formula & symmetry & system & method & remark & result \\
\hline
Ti3Ru & #225 & - & LAK & doubtful: the cells may be in different spin or electronic states, so their differences needn't come from the stated change & formation energy -0.28 eV/atom \\
Ag5VO4F2 & #38 & - & r2SCAN+SOC & The undoped crystal's own electrons and holes change the coefficient by 10 μV/K or more up to 10¹⁹ per cm³ at 900 K, and the second set's often at heavier doping and lower temperature too. Those values hang on the gap, and on giving electrons and holes the same relaxation time. r2SCAN usually makes a gap too narrow. HSE06 gives these bands a gap of 1.97 eV & undoped carriers of each sign (600 K) 2e+16 per cm³; undoped carriers of each sign (900 K) 8.7e+17 per cm³ \\
ZrMo2Al4 & #139 & - & r2SCAN & - & states at the Fermi level per eV per atom of its element (Zr 4d) 0.97; states at the Fermi level per eV per atom of its element (Mo 4d) 0.75; states at the Fermi level per eV per atom of its element (Al 3p) 0.12 \\
LiGaBr3 & #11 & - & r2SCAN+rVV10 & - & mean on site force constant (Li) 17 N/m; mean on site force constant (Ga) 171 N/m; mean on site force constant (Br) 67 N/m \\
monoclinic HfO2 & P21/c & Ca on Hf's site & HSE06 & the host may rearrange around Ca_Hf(0); shallow levels aren't counted & highest stable charge 0 e \\
Ga10Si2O19 & #36 & - & HSE06 & - & volume 11.9 Å³/atom \\
baddeleyite (zirconia) & - & Al–Sr complex (Al_Zr–Sr_Zr) & PBE0 & the host may rearrange around Al_Zr–Sr_Zr(0); the host may rearrange around Al_Zr–Sr_Zr(-1) & transition level above valence band (0/-1) 1.00 eV \\
Zr4SnC3 & #194 & - & r2SCAN & - & plasma frequency 3.94 eV; rms Fermi velocity 5.80 ×10⁵ m/s; resistivity times mean free path 20.1 ×10⁻¹⁶ Ω m²; lowest plasma frequency 3.71 eV; highest plasma frequency 4.05 eV; resistivity times mean free path along best axis 19.3 ×10⁻¹⁶ Ω m² \\
HfZr3Co4Fe4In4 & #215 & - & MACE-MPA-0 (machine-learned potential) & - & formation energy -0.13 eV/atom \\
Rb2La2CeS6 & #12 & - & r2SCAN+rVV10 & - & energy above hull 54 meV/atom; cohesive energy 5.11 eV/atom; density 3.67 g/cm³ \\
Nb2MoO8 & #1 & - & PBEsol & - & static dielectric constant 25.9 \\
MgHf3C & #221 & - & PET-MAD-S 1.6 (machine-learned potential) & - & lowest optical phonon at the zone centre (negative if imaginary) 127.1 cm⁻¹ \\
C6H8N8S8 & #12 & under an applied pressure of 3 GPa & HSE06+D3(BJ) & - & density of states within about 0.4 eV of the Fermi level 0.106 states/eV per atom \\
Ni2Pd & #71 & - & phonons alone in PBEsol, with the spins held in order, at 300 K & - & phonon-limited mean free path of electrons at 300 K 63.7 nm; phonon-limited resistivity at 300 K 2.31 μΩ cm \\
EuIBr & Pnma & - & r2SCAN+rVV10 & without LO-TO splitting & highest zone-center phonon 133 cm-1 \\
Na2LiCoH6 & #225 & - & LDA & - & calculated band gap 1.84 eV \\
amorphous Y0.4O0.6 & - & Zn on the Y site, site-to-site average & HSE06 & this method failed its lab check; a learned potential made the glass & transition level above valence band (0/-1) 0.87 eV; transition level below conduction band (0/-1) 4.33 eV \\
La2PdSi2 & #12 & - & r2SCAN & - & unscreened plasma energy of free electrons 1.75 eV; least unscreened plasma energy over polarisations 1.35 eV; lowest plasmon 13.40 eV; sunlight absorbed by an opaque piece 52 %; daylight through a 10 nm film 29 %; width of hyperbolic range 0.00 eV \\
RuAgZn2 & P4/mmm & - & r2SCAN & - & field gradient Vzz (Ru) -0.34 ×10²¹ V/m²; field gradient's asymmetry (Ru) 0.00; quadrupole coupling size (Ru) 3.77 MHz; highest NQR line (Ru) 1.13 MHz; field gradient Vzz (Ag) 12.1 ×10²¹ V/m²; field gradient's asymmetry (Ag) 0.00 \\
Sc3Mg2Tc & #164 & - & revTPSS & - & formation energy -0.04 eV/atom \\
amorphous Sr0.2Ti0.2O0.6 & - & holes trapped by the film itself & HSE06 & this method missed its lab check; a learned potential made the glass & standard deviation over sites of the vertical level above valence band (charge +1 to 0) 0.37 eV \\
Y5Ru2Sb & #140 & - & r2SCAN & - & states at the Fermi level 0.82 per eV per atom \\
BaVO3Cl & Pnma & - & r2SCAN & - & strongest infrared line 273 cm-1; strongest infrared line's intensity 1838 km/mol; total infrared intensity 4371 km/mol; highest polar longitudinal frequency 1013 cm-1 \\
CaMg5Se6 & #12 & - & r2SCAN & - & energy above hull 26 meV/atom; cohesive energy 3.74 eV/atom; density 4.10 g/cm³ \\
I4_1/amd Mg2NF(101)/I-42d MgGeAs2(110) interface, lattice match 2 & - & - & r2SCAN+rVV10 with HSE06 band edges & - & valence offset (film less substrate) -1.81 eV; conduction offset (film less substrate) 0.353 eV \\
α-mercurous molybdate & - & electrons & HSE06+SOC & - & Seebeck coefficient at 900 K (doping 1e+18 per cm³) -720 μV/K; Seebeck coefficient at 900 K (doping 1e+19 per cm³) -521 μV/K; Seebeck coefficient at 900 K (doping 1e+20 per cm³) -325 μV/K; Seebeck coefficient at 900 K (doping 1e+21 per cm³) -142 μV/K \\
amorphous Si0.79H0.21 (density 2.302 g/cm³) & - & - & r2SCAN+rVV10 & a learned potential made the glass; this method failed its lab check; its conductivities tend to be low & Allen-Feldman thermal conductivity (600 K) 0.697 W/(m K) \\
huntite-type terbium gallium borate & - & - & r2SCAN & 4f levels left out & energy above hull 7 meV/atom; density 5.22 g/cm³ \\
Li3Bi7S12 & #12 & - & r2SCAN & - & calculated least direct gap 1.55 eV; calculated band gap with spin-orbit coupling 0.83 eV \\
(100)-oriented ZnBeO2 surface & #33 & - & r2SCAN & - & surface energy 1.20 J/m2 \\
Sr2SnTeSe5 & #36 & - & r2SCAN+rVV10 & - & electrons per atom (filled shells, Sn 5s) 1.4; band centre from the Fermi level (filled shells, Sn 5s) -7.77 eV; electrons per atom (filled shells, Sn 5p) 2.1; electrons per atom (filled shells, Te 5s) 1.9; band centre from the Fermi level (filled shells, Te 5s) -11.96 eV; electrons per atom (filled shells, Te 5p) 3.6 \\
BaPd2Sb2 & I4/mmm & - & r2SCAN+rVV10 & - & permittivity at 633 nm (ε1) -0.22; permittivity at 633 nm (ε2) 13 \\